DFT results

When YCu2 intermetallic [Imma] is calculated with DFT (LDA), the C33 is 147 GPa, the C44 is 16.4 GPa and the C66 is 18.0 GPa.

We ran DFT-HSE06 on cubic rubidium tetrahydridoborate [F-43m] and found that its C33 is 28.7 GPa, its C44 is 5.6 GPa and its C66 is 5.6 GPa.

When skutterudite rhodium triantimonide is calculated with vdW-DF-cx, the C33 is 189 GPa, the C44 is 47.3 GPa and the C66 is 47.3 GPa.

When ScZr2ZnN [P4/mmm] is calculated with DFT-PBEsol, the C33 is 260.9 GPa, the C44 is 84.63 GPa, the Voigt-Reuss-Hill Poisson ratio ν_VRH is 0.232, the longitudinal wave velocity of the polycrystalline aggregate is 6.588 km s⁻¹, the transverse wave speed cT in a polycrystalline solid is 3.890 km s⁻¹ and the elastic-constant Debye temperature TD is 501.5 K.

We ran DFT-PBEsol on Zr2Ag2GaAl [P-6m2] and found that its C33 is 136.2 GPa, its C44 is 55.77 GPa, its directionally averaged bare plasma frequency is 4.458 eV, its bare in-plane plasma frequency ωp,ab is 2.751 eV, its c-axis Drude plasma frequency is 6.670 eV and its (ρλ)_avg over directions is 10.45 10⁻¹⁶ Ω m².

When In4GeS3 [I4/mmm] is calculated with DFT-PBEsol, the C33 is 130.4 GPa, the C44 is 28.67 GPa, the Voigt-Reuss-Hill Poisson ratio ν_VRH is 0.280, the longitudinal wave velocity of the polycrystalline aggregate is 4.366 km s⁻¹, the transverse wave speed cT in a polycrystalline solid is 2.414 km s⁻¹ and the elastic-constant Debye temperature TD is 287.4 K.

When bismuthinite (Bi2S3) [Pnma] is calculated with optB86b-vdW, the C33 is 68.8 GPa, the C44 is 32.9 GPa and the C66 is 9.6 GPa.

We ran DFT-PBEsol on LaCdGa2Al4 [P4/mmm] and found that its C33 is 136.2 GPa, its C44 is 53.82 GPa, its Voigt-Reuss-Hill Poisson ratio ν_VRH is 0.281, its longitudinal wave velocity of the polycrystalline aggregate is 4.862 km s⁻¹, its transverse wave speed cT in a polycrystalline solid is 2.683 km s⁻¹ and its elastic-constant Debye temperature TD is 326.9 K.

We ran PBE0 on rock-salt calcium monoselenide and found that its C33 is 111 GPa, its C44 is 29.0 GPa and its C66 is 29.0 GPa.

When La3As2Bi [P-3m1] is calculated with DFT-PBEsol, the C33 is 96.00 GPa, the C44 is 53.29 GPa, the Voigt-Reuss-Hill Poisson ratio ν_VRH is 0.270, the longitudinal wave velocity of the polycrystalline aggregate is 3.979 km s⁻¹, the transverse wave speed cT in a polycrystalline solid is 2.235 km s⁻¹ and the elastic-constant Debye temperature TD is 236.8 K.

When Cr3MnGa2 intermetallic [P4mm] is calculated with DFT-HSE06, the C33 is 300.3 GPa, the C44 is 133.7 GPa, the Voigt-Reuss-Hill Poisson ratio ν_VRH is 0.251, the longitudinal wave velocity of the polycrystalline aggregate is 6.918 km s⁻¹, the transverse wave speed cT in a polycrystalline solid is 3.989 km s⁻¹ and the elastic-constant Debye temperature TD is 576.8 K.

We ran DFT-PBEsol on strontium ruthenium cobalt arsenide (SrRuCoAs2) [I-4m2] and found that its C33 is 94.30 GPa, its C44 is 34.06 GPa, its directionally averaged bare plasma frequency is 3.314 eV, its bare in-plane plasma frequency ωp,ab is 3.489 eV, its c-axis Drude plasma frequency is 2.932 eV and its (ρλ)_avg over directions is 19.52 10⁻¹⁶ Ω m².

We ran DFT-PBEsol on Ge3C [P-4m2] and found that its C33 is 183.1 GPa, its C44 is 84.26 GPa, its Voigt-Reuss-Hill Poisson ratio ν_VRH is 0.234, its Vickers hardness (empirical model) is 9.922 GPa, its longitudinal wave velocity of the polycrystalline aggregate is 5.779 km s⁻¹ and its transverse wave speed cT in a polycrystalline solid is 3.404 km s⁻¹.

When titanium indium chloride (TiInCl6) [R-3] is calculated with DFT-PBEsol, the C33 is 58.19 GPa, the C44 is 26.01 GPa, the Voigt-Reuss-Hill Poisson ratio ν_VRH is 0.197, the longitudinal wave velocity of the polycrystalline aggregate is 3.891 km s⁻¹, the transverse wave speed cT in a polycrystalline solid is 2.390 km s⁻¹ and the elastic-constant Debye temperature TD is 275.1 K.

We ran DFT-PBEsol on CaNi2Zn2 intermetallic [I4/mmm] and found that its C33 is 139.3 GPa, its C44 is 42.03 GPa, its Voigt-Reuss-Hill Poisson ratio ν_VRH is 0.345, its longitudinal wave velocity of the polycrystalline aggregate is 4.738 km s⁻¹, its transverse wave speed cT in a polycrystalline solid is 2.305 km s⁻¹ and its elastic-constant Debye temperature TD is 306.8 K.

We ran revTPSS on chalcopyrite copper aluminium disulphide and found that its C33 is 116 GPa, its C44 is 44.8 GPa and its C66 is 44.8 GPa.

We ran DFT-PBE on gamma'-molybdenum monocarbide and found that its C33 is 475 GPa, its C44 is 165 GPa and its C66 is 177 GPa.

When ordered KLaS0.5Se1.5 [P3m1] is calculated with DFT-PBEsol, the C33 is 53.55 GPa, the C44 is 17.78 GPa, the Voigt-Reuss-Hill Poisson ratio ν_VRH is 0.260, the longitudinal wave velocity of the polycrystalline aggregate is 3.837 km s⁻¹, the transverse wave speed cT in a polycrystalline solid is 2.185 km s⁻¹ and the elastic-constant Debye temperature TD is 231.3 K.

We ran DFT-r2SCAN on PbB2S4 [I422] and found that its C33 is 167.7 GPa, its C44 is 25.65 GPa, its Voigt-Reuss-Hill Poisson ratio ν_VRH is 0.269, its longitudinal wave velocity of the polycrystalline aggregate is 4.544 km s⁻¹, its transverse wave speed cT in a polycrystalline solid is 2.553 km s⁻¹ and its elastic-constant Debye temperature TD is 315.2 K.

We ran DFT-PBEsol on Y3TiSn2N2 [P3m1] and found that its C33 is 214.1 GPa, its C44 is 69.13 GPa, its Voigt-Reuss-Hill Poisson ratio ν_VRH is 0.251, its longitudinal wave velocity of the polycrystalline aggregate is 5.498 km s⁻¹, its transverse wave speed cT in a polycrystalline solid is 3.171 km s⁻¹ and its elastic-constant Debye temperature TD is 396.5 K.

We ran DFT-PBEsol on hafnium zirconium niobium nitride (Hf2Zr3NbN6) [P-62m] and found that its C33 is 561.5 GPa, its C44 is 122.9 GPa, its Voigt-Reuss-Hill Poisson ratio ν_VRH is 0.259, its longitudinal wave velocity of the polycrystalline aggregate is 7.107 km s⁻¹, its transverse wave speed cT in a polycrystalline solid is 4.054 km s⁻¹ and its elastic-constant Debye temperature TD is 595.7 K.

As measured, HgIn2Te4 (I-42m) has a C33 of 44.7 GPa (defect stannite, single crystal, 77 K, ultrasonic) and a C44 of 21.4 GPa (defect stannite, single crystal, ultrasonic pulse superposition). We ran DFT-r2SCAN on mercury indium telluride (HgIn2Te4) [I-42m] and found that its C33 is 37.8 GPa and its C44 is 18.3 GPa.

We ran HSE06+D3 on half-Heusler ZrNiSn [F-43m] and found that its C33 is 290 GPa, its C44 is 83.4 GPa and its C66 is 83.4 GPa.

We ran MS2 on monoclinic indium orthotantalate and found that its C33 is 302 GPa, its C44 is 76.1 GPa and its C66 is 72.8 GPa.